WRe2V3P6 [P-31m] by SevenNet-l3i5 (machine-learned potential) -> volume of the unit cell 161.2 Å³, number of formula units Z 1, volume per atom 13.43 Å³